## K3NaMo2O8 [C2/c]
DFT (r2SCAN) results
absolute value of eQV_zz/h at the molybdenum nucleus: 2.77 MHz
highest NQR transition frequency for Mo: 0.737 MHz

## triclinic C11H23Cl2NSi2Ti [P-1]
r2SCAN+rVV10 results
absolute value of eQV_zz/h at the titanium nucleus: 30.3 MHz
highest NQR transition frequency for Ti: 6.23 MHz

## triclinic C11H10BrF3N2O3S [P-1]
r2SCAN+rVV10 results
absolute value of eQV_zz/h at the bromine nucleus: 930 MHz
highest NQR transition frequency for Br: 465 MHz

## orthorhombic BiScO3 [Pcca]
DFT (r2SCAN) results
absolute value of eQV_zz/h at the scandium nucleus: 14.7 MHz
highest NQR transition frequency for Sc: 3.14 MHz

## monoclinic C3H5ClN2O [P21/c]
r2SCAN+rVV10 results
absolute value of eQV_zz/h at the chlorine nucleus: 10.1 MHz
highest NQR transition frequency for Cl: 5.14 MHz

## tetragonal BaLa2S4 [I-42d]
r2SCAN+rVV10 results
absolute value of eQV_zz/h at the lanthanum nucleus: 35.5 MHz
highest NQR transition frequency for La: 6.82 MHz
main component Vzz of the EFG tensor at S: 1.86 ×10²¹ V/m²
ηQ(S): 0.81
absolute value of eQV_zz/h at the sulfur nucleus: 3.12 MHz
highest NQR transition frequency for S: 1.72 MHz

## hexagonal ZrPtIn [P-62c]
DFT (r2SCAN) results
absolute value of eQV_zz/h at the indium nucleus: 123 MHz
highest NQR transition frequency for In: 20.1 MHz

## trigonal Pa2AsN2 [P-3m1]
DFT (r2SCAN) results
absolute value of eQV_zz/h at the nitrogen nucleus: 0.267 MHz
highest NQR transition frequency for N: 0.200 MHz

## monoclinic Sr3CoNbO7 [Cm]
r2SCAN+U results
absolute value of eQV_zz/h at the niobium nucleus: 50.0 MHz
highest NQR transition frequency for Nb: 8.02 MHz

## orthorhombic EuPdPt [Imma]
DFT (r2SCAN) results
absolute value of eQV_zz/h at the palladium nucleus: 191 MHz
highest NQR transition frequency for Pd: 57.2 MHz

## orthorhombic LaAg3Ga2 [Cmmm]
DFT (r2SCAN) results
absolute value of eQV_zz/h at the gallium nucleus: 14.5 MHz
highest NQR transition frequency for Ga: 7.32 MHz

## triclinic Sr2CoPdO6 [P-1]
r2SCAN+U results
absolute value of eQV_zz/h at the cobalt nucleus: 143 MHz
highest NQR transition frequency for Co: 30.7 MHz